Computed values

Calculations on Pd as a dilute alloying solute in Tb4Sb3 (I-43d, #220) with r²SCAN+rVV10 (remark: it replaces Sb; with a chemical potential of -2.51 eV for the replaced atom) yield a dissolution energy from the elemental solute of -1.09 eV. Calculations on Nb as a dilute alloying solute in Sn2ZnY (P4/nmm, #129) with r2SCAN (remark: it replaces Y; with a chemical potential of -1.97 eV for the replaced atom) yield a dissolution energy from the elemental solute of 0.27 eV. Calculations on Bi as a dilute alloying solute in Ag (silver) with r2SCAN (remark: it replaces Ag) yield a dissolution energy from the elemental solute of 0.53 eV, a solution energy E_sol at solute saturation of 0.53 eV, a relaxation volume ΔV_rel of 12.9 Å³ per solute atom and a binding energy Eb of the most strongly bound adjacent solute–vacancy pair of 0.26 eV. Calculations on dilute La incorporated on the Zr sublattice in rock-salt zirconium nitride (Fm-3m, #225) with r2SCAN (remark: with a chemical potential of -2.72 eV for the replaced atom) yield a dissolution energy from the elemental solute of -0.73 eV. With r2SCAN, we obtain for Ta as a dilute alloying solute in Ti2Ge3Si (Pmma, #51) (remark: it replaces Ti; with a chemical potential of -1.33 eV for the replaced atom) a dissolution energy from the elemental solute of -0.32 eV. With r2SCAN, we obtain for a dilute Cu solute in AuCu3-type YTl3 (Pm-3m) (remark: it replaces Tl; with a chemical potential of -0.07 eV for the replaced atom) a dissolution energy from the elemental solute of 0.74 eV. Calculations on Rh as a dilute alloying solute in delta-tungsten mononitride with r2SCAN (remark: it replaces W; with a chemical potential of 0.0 eV for the replaced atom) yield a dissolution energy from the elemental solute of -0.17 eV. Calculations on Al as a dilute alloying solute in Heusler SnNi2Mg with r2SCAN (remark: it replaces Sn; with a chemical potential of -0.49 eV for the replaced atom) yield a dissolution energy from the elemental solute of -1.09 eV. With r2SCAN, we obtain for a dilute Sn solute in Cr5Ge3 (I4/mcm) (remark: it replaces Ge; with a chemical potential of -0.03 eV for the replaced atom) a dissolution energy from the elemental solute of 0.76 eV. With r²SCAN+rVV10, we obtain for a dilute Si solute in mitrofanovite Pt3Te4 (R-3m) (remark: it replaces Te; with a chemical potential of -0.65 eV for the replaced atom) a dissolution energy from the elemental solute of -0.41 eV. With r2SCAN, we obtain for Hf as a dilute alloying solute in alpha-Sn3Co (remark: it replaces Sn; with a chemical potential of 0.0 eV for the replaced atom) a dissolution energy from the elemental solute of -0.99 eV. With r2SCAN, we obtain for Si as a dilute alloying solute in Sn2Mn3 (Pnma, #62) (remark: it replaces Sn; with a chemical potential of -0.08 eV for the replaced atom) a dissolution energy from the elemental solute of -0.02 eV. With r2SCAN, we obtain for a dilute As solute in ε-HfH2 (I4/mmm) (remark: it replaces H; with a chemical potential of -0.61 eV for the replaced atom) a dissolution energy from the elemental solute of 3.03 eV. Calculations on Sr as a dilute alloying solute in Ni2Ti4O (Fd-3m, #227) with r2SCAN (remark: it replaces Ti; with a chemical potential of -0.5 eV for the replaced atom) yield a dissolution energy from the elemental solute of 2.96 eV. With r2SCAN, we obtain for dilute Zr incorporated on the Ta sublattice in δ-tantalum nitride (Fm-3m, #225) (remark: with a chemical potential of -0.6 eV for the replaced atom) a dissolution energy from the elemental solute of -2.64 eV. With r2SCAN, we obtain for P as a dilute alloying solute in Cu9Mg2Y (P6_3/mmc, #194) (remark: it replaces Cu; with a chemical potential of -0.1 eV for the replaced atom) a dissolution energy from the elemental solute of -1.26 eV. Calculations on Ga as a dilute alloying solute in Sn3Y5 (P6_3/mcm, #193) with r2SCAN (remark: it replaces Sn; with a chemical potential of -2.31 eV for the replaced atom) yield a dissolution energy from the elemental solute of -1.65 eV. With r2SCAN, we obtain for a dilute Ir solute in PrPdZn (P-62m) (remark: it replaces Pd; with a chemical potential of -1.32 eV for the replaced atom) a dissolution energy from the elemental solute of -1.27 eV. With r2SCAN, we obtain for Si as a dilute alloying solute in Ti7Ga2O6 (C2/m, #12) (remark: it replaces Ga; with a chemical potential of -0.45 eV for the replaced atom) a dissolution energy from the elemental solute of -0.85 eV. Calculations on a dilute Mn solute in TaRu3 (P-6m2) with r2SCAN (remark: it replaces Ta; with a chemical potential of -1.07 eV for the replaced atom) yield a dissolution energy from the elemental solute of -1.37 eV. Calculations on Al as a dilute alloying solute in In7Sr11 (Fm-3m, #225) with r2SCAN (remark: it replaces In; with a chemical potential of -0.97 eV for the replaced atom) yield a dissolution energy from the elemental solute of -0.37 eV. Calculations on Sn as a dilute alloying solute in orthorhombic dimolybdenum carbide with r2SCAN (remark: it replaces Mo; with a chemical potential of -0.08 eV for the replaced atom) yield a dissolution energy from the elemental solute of 3.09 eV. Calculations on a dilute As solute in SrCo2Ge2 (I4/mmm) with r2SCAN (remark: it replaces Ge; with a chemical potential of -0.37 eV for the replaced atom) yield a dissolution energy from the elemental solute of -1.06 eV. Calculations on Cu as a dilute alloying solute in 1T'-molybdenum ditelluride with r²SCAN+rVV10 (remark: it replaces Mo; with a chemical potential of -0.87 eV for the replaced atom) yield a dissolution energy from the elemental solute of 1.16 eV. With r2SCAN, we obtain for Bi as a dilute alloying solute in CrHfP (Pnma, #62) (remark: it replaces P; with a chemical potential of -2.32 eV for the replaced atom) a dissolution energy from the elemental solute of 2.04 eV. Calculations on Mg as a dilute alloying solute in L10 IrMn (P4/mmm, #123) with r2SCAN (remark: it replaces Mn; with a chemical potential of -0.91 eV for the replaced atom) yield a dissolution energy from the elemental solute of -0.13 eV.